Sc<sub>15</sub>CO<sub>6</sub>N<sub>8</sub> (space group Immm) was studied in r²SCAN, where its total magnetic moment equals 0.00 μB per formula unit.

Within r²SCAN, ScRh<sub>3</sub>O<sub>6</sub> (space group R-3) is found to have a total magnetic moment of 0.00 μB per formula unit.

Within r²SCAN, LaMgP<sub>2</sub> (space group P2<sub>1</sub>/c) is found to have a total magnetic moment of 0.00 μB per formula unit.

Within r2SCAN+U+rVV10, CrI<sub>2</sub>·2H<sub>2</sub>O (space group C2/m) is found to have a total magnetic moment of 4.00 μB per formula unit.

LaTiAl<sub>2</sub>O<sub>6</sub> (space group P-3m1) was studied in PBEsol+SOC (remark: another spin order may be lower), where its total magnetic moment equals 1.00 μB per formula unit.

LiMnNiSi (space group F-43m) was studied in GGA-PBE, where its total magnetic moment equals 4.0 μB per formula unit.

CuInO(AsO4) (space group P21/c) was studied in r2SCAN+rVV10 (remark: the magnetic order is undecided), where its total magnetic moment equals 1.00 μB per formula unit.

Ba<sub>2</sub>MnFeO<sub>6</sub> (space group R-3m) was studied in r²SCAN, where its total magnetic moment equals 0.00 μB per formula unit.

HfAl<sub>2</sub>Mn<sub>3</sub> (space group P4/mmm) was studied in TASK (remark: another spin order may be lower), where its total magnetic moment equals 9.95 μB per formula unit.

Within HSE06+D3, Mg<sub>4</sub>Te<sub>3</sub>S (space group Pmm2) is found to have a total magnetic moment of 0.00 μB per formula unit.

Ni<sub>4</sub>GeAs (space group Pnma) was studied in r²SCAN, where its total magnetic moment equals 0.00 μB per formula unit.

Cu2ZnB2S5 (space group #20) was studied in GGA-PBE, where its total magnetic moment equals 0.00 μB per formula unit.

TiTa3O8 (space group P2/m) was studied in r²SCAN (remark: another spin order may be lower), where its total magnetic moment equals 0.98 μB per formula unit.

In(O<sub>2</sub>)F<sub>4</sub> (space group C2/m) was studied in r2SCAN+rVV10, where its total magnetic moment equals 0.00 μB per formula unit.

Magnéli phase V<sub>5</sub>O<sub>9</sub> (space group P-1) was studied in r2SCAN+U, where its total magnetic moment equals 7.0 μB per formula unit.

Within r²SCAN, TaMoS<sub>4</sub> (space group Pmma) is found to have a total magnetic moment of 0.00 μB per formula unit.

Within HSE, CsEuS<sub>2</sub> (space group R-3m) is found to have a total magnetic moment of 6.0 μB per formula unit.

Within GGA-PBEsol, Fe2Pt3Mn (space group C2/m) (remark: not the ground state) is found to have a total magnetic moment of 10.08 μB per formula unit.

L10 MnPd (space group P4/mmm) was studied in GGA-PBEsol (remark: not the ground state), where its total magnetic moment equals 4.40 μB per formula unit.

Within r²SCAN, Co<sub>5</sub>Ga<sub>4</sub>Ge (space group C2/m) is found to have a total magnetic moment of 0.00 μB per formula unit.

Within r2SCAN+U, CdZnMn<sub>2</sub>O<sub>4</sub> (space group I-4) is found to have a total magnetic moment of 0.00 μB per formula unit.

Within DFT-LDA, NbMnCoPt (space group Pmmm) is found to have a total magnetic moment of 1.26 μB per formula unit.

Bi2InO6 (space group P321) was studied in r2SCAN+rVV10, where its total magnetic moment equals 0.00 μB per formula unit.

Within rev-vdW-DF2, CrPt<sub>3</sub>S<sub>8</sub> (space group C2/m) (remark: another spin order may be lower) is found to have a total magnetic moment of 2.54 μB per formula unit.